formula; symmetry; method; result
CaHgO2; R-3m; r2SCAN+rVV10; "conventional cell volume (hexagonal axes) 203.5 Å³; number of atoms in the cell 12; volume per atom 16.96 Å³"
LiSrAs; P63/mmc; SevenNet-l3i5+D3(BJ) (machine-learned potential); "cell volume 137.0 Å³; number of formula units Z 2; volume per atom 22.84 Å³"
PuRh2Si2; I4/mmm; r2SCAN; "unit cell volume 165.8 Å³; number of formula units Z 2"
Al4TeSe2S; P3m1; CHGNet 0.3.0+D3(BJ) (machine-learned potential); "unit cell volume 188.8 Å³; number of formula units Z 1"
YbScRh2Te2; P-4m2; r2SCAN; volume of the unit cell (Z = 1) 129.3 Å³
CsNaAg2Te2; P-6m2; r2SCAN+rVV10; "unit cell volume 187.7 Å³; number of formula units Z 1; volume per atom 31.28 Å³"
Rb4NpPu3O8; R-3m; r2SCAN; "volume of the unit cell (hexagonal axes) 889.0 Å³; number of atoms in the cell 48"
MgCdSb4; F222; r2SCAN+rVV10; "cell volume 743.5 Å³; number of formula units Z 4"